Simulation summary

According to DFT (r2SCAN), Cd1 Mg1 S2 in #160 has a powder d of 5.40 pm/V, a largest d with pump and harmonic polarised alike of 7.46 pm/V and a Miller ratio of 0.123 pm/V.

At the DFT (r2SCAN) level, Bi1 F1 O3 Te1 in #29 shows a powder d of 3.37 pm/V, a largest d with pump and harmonic polarised alike of 5.85 pm/V and a Miller ratio of 0.072 pm/V.

According to DFT (r2SCAN), beta-SrAl2O4 in #173 has a powder d of 0.05 pm/V, a largest d with pump and harmonic polarised alike of 0.13 pm/V and a Miller ratio of 0.010 pm/V.

At the DFT (r2SCAN) level, Ga1 La5 Se8 in #82 shows a powder d of 9.02 pm/V, a largest d with pump and harmonic polarised alike of 12.3 pm/V and a Miller ratio of 0.017 pm/V.

At the DFT (r2SCAN) level, As1 Mg1 P1 Sr2 in #36 shows a powder d of 2.91 pm/V, a largest d with pump and harmonic polarised alike of 4.85 pm/V and a Miller ratio of 0.012 pm/V.

At the DFT (r2SCAN) level, Rb2 S2 in #189 shows a powder d of 0.17 pm/V, a largest d with pump and harmonic polarised alike of 0.25 pm/V and a Miller ratio of 0.022 pm/V.

According to DFT (r2SCAN), Ge1 O4 Si1 in #82 has a powder d of 1.06 pm/V, a largest d with pump and harmonic polarised alike of 1.46 pm/V and a Miller ratio of 0.412 pm/V.

According to DFT (r2SCAN), Na2CdGe2S6 in Cc has a powder d of 4.56 pm/V, a largest d with pump and harmonic polarised alike of 6.30 pm/V and a Miller ratio of 0.118 pm/V.

According to DFT (r2SCAN), Al4 Cu1 In1 S8 in #160 has a powder d of 7.13 pm/V, a largest d with pump and harmonic polarised alike of 10.7 pm/V and a Miller ratio of 0.046 pm/V.

At the DFT (r2SCAN) level, tetragonal beta-Bi2O3 shows a powder d of 2.97 pm/V, a largest d with pump and harmonic polarised alike of 4.06 pm/V and a Miller ratio of 0.028 pm/V.

According to DFT (r2SCAN), Ga1 In1 S2 Se2 Zn1 in #5 has a powder d of 21.2 pm/V, a largest d with pump and harmonic polarised alike of 29.6 pm/V and a Miller ratio of 0.167 pm/V.

According to DFT (r2SCAN), Ag1 Se2 Y1 in #19 has a powder d of 0.64 pm/V, a largest d with pump and harmonic polarised alike of 0.88 pm/V and a Miller ratio of 0.002 pm/V.

According to DFT (r2SCAN), chalcopyrite CdSnP2 in #122 has a powder d of 109 pm/V, a largest d with pump and harmonic polarised alike of 149 pm/V and a Miller ratio of 0.123 pm/V.

At the DFT (r2SCAN) level, tetragonal SiS2 in #122 shows a powder d of 9.47 pm/V, a largest d with pump and harmonic polarised alike of 12.9 pm/V and a Miller ratio of 0.166 pm/V.

According to DFT (r2SCAN), Hg1 Mg1 Te2 in #31 has a powder d of 87.0 pm/V, a largest d with pump and harmonic polarised alike of 136 pm/V and a Miller ratio of 0.272 pm/V.

According to DFT (r2SCAN), stillwellite-type PrGeBO5 in #144 has a powder d of 1.02 pm/V, a largest d with pump and harmonic polarised alike of 1.48 pm/V and a Miller ratio of 0.071 pm/V.